TaCaAsO6 (No. 163) / r²SCAN / constant-volume heat capacity at 50 K: 23.4 J/(mol K) / constant-volume heat capacity at 100 K: 62.1 J/(mol K) / constant-volume heat capacity at 200 K: 125.1 J/(mol K) / constant-volume heat capacity at 298 K: 162.9 J/(mol K) / constant-volume heat capacity at 600 K: 205.2 J/(mol K) / constant-volume heat capacity at 1000 K: 216.9 J/(mol K)
Mg3PtBi (P21/m) / r²SCAN / distance to the convex hull: 91 meV atom⁻¹ / cohesive energy: 3.10 eV per atom / total density of states (TDOS) at E_F: 0.25 per eV per atom / bare linear specific-heat coefficient γ_b: 3.00 mJ/(mol K²) / theoretical density: 6.99 g/cm^3 / formation energy per atom including spin-orbit coupling: -0.453 eV per atom
Co6ZnGaGe4 (P6/mmm) / PBEsol+DMFT / γ: 41.93 mJ/(mol K²)
alpha-hafnium oxyphosphate (Hf2O(PO4)2) / r²SCAN / entropy of lattice vibrations at 50 K: 14 J/(mol K) / entropy of lattice vibrations at 100 K: 56 J/(mol K) / entropy of lattice vibrations at 200 K: 144 J/(mol K) / entropy of lattice vibrations at 298 K: 220 J/(mol K) / entropy of lattice vibrations at 600 K: 395 J/(mol K) / entropy of lattice vibrations at 1000 K: 546 J/(mol K)
Ba3EuNb2O9 (P-3m1) / r²SCAN / distance to the convex hull: 0.0 meV atom⁻¹ / cohesive energy: 6.31 eV per atom / total density of states (TDOS) at E_F: 0.28 per eV per atom / bare linear specific-heat coefficient γ_b: 9.8 mJ/(mol K²) / theoretical density: 6.47 g/cm^3
Al5NiHf (No. 123) / r²SCAN / distance to the convex hull: 27 meV atom⁻¹ / cohesive energy: 4.59 eV per atom / total density of states (TDOS) at E_F: 0.33 per eV per atom / bare linear specific-heat coefficient γ_b: 5.53 mJ/(mol K²) / theoretical density: 5.55 g/cm^3 / formation energy per atom including spin-orbit coupling: -0.454 eV per atom
SnHgCu2Te3S (No. 8) / r²SCAN, harmonic, at constant volume / harmonic heat capacity C_V at 298 K (r2SCAN): 192.0 J/(mol K)
In2BiSb (I-42d) / r²SCAN+rVV10 / distance to the convex hull: 2 meV atom⁻¹ / cohesive energy: 2.78 eV per atom / total density of states (TDOS) at E_F: 0.004 per eV per atom / bare linear specific-heat coefficient γ_b: 0.04 mJ/(mol K²) / theoretical density: 6.42 g/cm^3 / formation energy per atom including spin-orbit coupling: -0.111 eV per atom
La6Rh2N (P21/c) / r²SCAN / distance to the convex hull: 27 meV atom⁻¹ / cohesive energy: 5.10 eV per atom / total density of states (TDOS) at E_F: 0.88 per eV per atom / bare linear specific-heat coefficient γ_b: 18.81 mJ/(mol K²) / theoretical density: 6.96 g/cm^3
InRu6Zr5 (No. 71) / r²SCAN / distance to the convex hull: 0.0 meV atom⁻¹ / cohesive energy: 6.39 eV per atom / total density of states (TDOS) at E_F: 0.20 per eV per atom / bare linear specific-heat coefficient γ_b: 5.5 mJ/(mol K²) / theoretical density: 9.51 g/cm^3
Cu5Ni4 (No. 139) / PBEsol+DMFT / γ: 34.938 mJ/(mol K²)
ScAgSe2 (No. 19) / r²SCAN / entropy of lattice vibrations at 50 K: 28.4 J/(mol K) / entropy of lattice vibrations at 100 K: 68.4 J/(mol K) / entropy of lattice vibrations at 200 K: 126.4 J/(mol K) / entropy of lattice vibrations at 298 K: 164.0 J/(mol K) / entropy of lattice vibrations at 600 K: 232.0 J/(mol K) / entropy of lattice vibrations at 1000 K: 282.8 J/(mol K)
Ir6RhFe5 (No. 65) / r²SCAN / distance to the convex hull: 39 meV atom⁻¹ / cohesive energy: 6.10 eV per atom / total density of states (TDOS) at E_F: 0.53 per eV per atom / bare linear specific-heat coefficient γ_b: 15.1 mJ/(mol K²) / theoretical density: 15.79 g/cm^3 / formation energy per atom including spin-orbit coupling: -0.138 eV per atom
HgGdSbO (No. 129) / r²SCAN / distance to the convex hull: 181 meV atom⁻¹ / cohesive energy: 4.09 eV per atom / total density of states (TDOS) at E_F: 0.18 per eV per atom / bare linear specific-heat coefficient γ_b: 1.68 mJ/(mol K²) / theoretical density: 9.42 g/cm^3 / formation energy per atom including spin-orbit coupling: -1.644 eV per atom
LaNiPN (P4/nmm) / r²SCAN / distance to the convex hull: 0.0 meV atom⁻¹ / cohesive energy: 5.49 eV per atom / total density of states (TDOS) at E_F: 0.34 per eV per atom / bare linear specific-heat coefficient γ_b: 3.24 mJ/(mol K²) / theoretical density: 6.86 g/cm^3
Sn2AuNi3 (No. 194) / PBEsol+DMFT / γ: 14.004 mJ/(mol K²)
Ga3PtMg (No. 107) / r²SCAN / distance to the convex hull: 70 meV atom⁻¹ / cohesive energy: 3.62 eV per atom / total density of states (TDOS) at E_F: 0.31 per eV per atom / bare linear specific-heat coefficient γ_b: 3.65 mJ/(mol K²) / theoretical density: 8.06 g/cm^3 / formation energy per atom including spin-orbit coupling: -0.429 eV per atom
Ti6CN2 (No. 162) / PBEsol+DMFT / γ: 37.674 mJ/(mol K²)
Pt4MgCa2Si3 (No. 115) / r²SCAN / distance to the convex hull: 11 meV atom⁻¹ / cohesive energy: 5.26 eV per atom / total density of states (TDOS) at E_F: 0.49 per eV per atom / bare linear specific-heat coefficient γ_b: 11.6 mJ/(mol K²) / theoretical density: 8.97 g/cm^3 / formation energy per atom including spin-orbit coupling: -0.980 eV per atom
ordered VS0.5Se1.5 (No. 31) / PBEsol+DMFT / γ: 15.459 mJ/(mol K²)
Ga3PdBa3 (No. 63) / r²SCAN / distance to the convex hull: 92 meV atom⁻¹ / cohesive energy: 3.16 eV per atom / total density of states (TDOS) at E_F: 0.65 per eV per atom / bare linear specific-heat coefficient γ_b: 10.78 mJ/(mol K²) / theoretical density: 5.80 g/cm^3
CrV11 (No. 65) / r²SCAN / distance to the convex hull: 5 meV atom⁻¹ / cohesive energy: 4.57 eV per atom / total density of states (TDOS) at E_F: 1.34 per eV per atom / bare linear specific-heat coefficient γ_b: 37.9 mJ/(mol K²) / theoretical density: 6.39 g/cm^3
rock-salt ScSb (Fm-3m) / PET-OMAD-S (machine-learned potential) (remark: doubtful: differences from other cells or methods may come from unequal k-meshes, smearings or other settings) / average linear thermal expansion coefficient at room temperature: 13.97 ppm/K / heat-capacity-weighted average of the mode Grüneisen parameters at room temperature: 1.766 / heat capacity at constant pressure (300 K): 48.52 J/(mol K) / S(298.15 K): 70.32 J/(mol K)
AlY3Se2 (No. 71) / r²SCAN+rVV10 / distance to the convex hull: 45 meV atom⁻¹ / cohesive energy: 5.20 eV per atom / total density of states (TDOS) at E_F: 0.20 per eV per atom / bare linear specific-heat coefficient γ_b: 2.82 mJ/(mol K²) / theoretical density: 5.03 g/cm^3